r²SCAN predicts that Na6CoS4 (space group P63mc) (at 300 K) has a lattice thermal conductivity of 1.7 W/(m K), an isotopically pure lattice thermal conductivity of 1.7 W/(m K), a lattice thermal conductivity in 100 nm grains of 1.4 W/(m K), a lattice thermal diffusivity of 0.91 mm²/s, an isochoric heat capacity of 1.83 MJ/(m³ K) and a heat capacity weighted anharmonic linewidth percent of frequency of 3.1.
r2SCAN+U gives CoGa2TiO6 (space group R3) (at 300 K) a lattice thermal conductivity (a) of 7.0 W/(m K), a lattice thermal conductivity (b) of 7.0 W/(m K) and a lattice thermal conductivity (c) of 7.6 W/(m K).
r2SCAN+rVV10 predicts that MoWTe3Se (space group P-6m2, #187) (temp. 300 K) has a lattice thermal conductivity of 21 W/(m K), an isotopically pure lattice thermal conductivity of 22 W/(m K), a lattice thermal conductivity in 100 nm grains of 9.6 W/(m K), a lattice thermal diffusivity of 13 mm²/s, an isochoric heat capacity of 1.61 MJ/(m³ K) and a heat capacity weighted anharmonic linewidth percent of frequency of 0.34.
r2SCAN+rVV10 predicts that InAl2Sb3 (space group Cc) (at 600 K) has a lattice thermal conductivity of 6.8 W/(m K), an isotopically pure lattice thermal conductivity of 6.8 W/(m K), a lattice thermal conductivity in 100 nm grains of 2.8 W/(m K), a lattice thermal diffusivity of 5.2 mm²/s, an isochoric heat capacity of 1.32 MJ/(m³ K) and a heat capacity weighted anharmonic linewidth percent of frequency of 1.2.
r²SCAN predicts that MgLa2O2Se2 (space group P-4m2, #115) (temp. 300 K) has a lattice thermal conductivity of 7.0 W/(m K), an isotopically pure lattice thermal conductivity of 7.2 W/(m K), a lattice thermal conductivity in 100 nm grains of 5.0 W/(m K), a lattice thermal diffusivity of 4.1 mm²/s, an isochoric heat capacity of 1.70 MJ/(m³ K) and a heat capacity weighted anharmonic linewidth percent of frequency of 1.4.
r2SCAN+U predicts that Ni2HfSnO6 (space group R3) (at 300 K) has a lattice thermal conductivity of 14 W/(m K), an isotopically pure lattice thermal conductivity of 14 W/(m K), a lattice thermal conductivity in 100 nm grains of 6.3 W/(m K), a lattice thermal diffusivity of 4.8 mm²/s, an isochoric heat capacity of 2.88 MJ/(m³ K) and a heat capacity weighted anharmonic linewidth percent of frequency of 1.5.
r2SCAN+rVV10 predicts that Sr2CsCl5 (space group Immm, #71) (temp. 300 K) has a lattice thermal conductivity (a) of 1.0 W/(m K), a lattice thermal conductivity (b) of 1.2 W/(m K) and a lattice thermal conductivity (c) of 0.88 W/(m K).
r2SCAN+U gives NiMgSrF6 (space group P-31c, #163) (temp. 300 K) a lattice thermal conductivity (a) of 4.8 W/(m K), a lattice thermal conductivity (b) of 4.8 W/(m K) and a lattice thermal conductivity (c) of 3.8 W/(m K).
r²SCAN gives Ga2SbP (space group I-42d) (at 600 K) a lattice thermal conductivity (a) of 12 W/(m K), a lattice thermal conductivity (b) of 12 W/(m K) and a lattice thermal conductivity (c) of 11 W/(m K).
r²SCAN predicts that anti-CdI2-type dititanium monoxide (temp. 600 K) (remark: metallic, and in good metals electrons carry most of the heat; by r2SCAN, their part is 38 W/(m K) at 300 K; the lattice part leaves out scattering by electrons, so may be too high) has a lattice thermal conductivity (a) of 24 W/(m K), a lattice thermal conductivity (b) of 24 W/(m K) and a lattice thermal conductivity (c) of 13 W/(m K).
r²SCAN gives Mg3SeO6 (space group R-3, #148) (temp. 600 K) a lattice thermal conductivity of 5.8 W/(m K), an isotopically pure lattice thermal conductivity of 5.9 W/(m K), a lattice thermal conductivity in 100 nm grains of 4.7 W/(m K), a lattice thermal diffusivity of 1.6 mm²/s, an isochoric heat capacity of 3.69 MJ/(m³ K) and a heat capacity weighted anharmonic linewidth percent of frequency of 3.2.
r2SCAN+U predicts that V2Si2O7 (space group P-1, #2) (temp. 300 K) has a lattice thermal conductivity of 7.4 W/(m K), an isotopically pure lattice thermal conductivity of 7.4 W/(m K), a lattice thermal conductivity in 100 nm grains of 5.1 W/(m K), a lattice thermal diffusivity of 2.9 mm²/s, an isochoric heat capacity of 2.52 MJ/(m³ K) and a heat capacity weighted anharmonic linewidth percent of frequency of 2.2.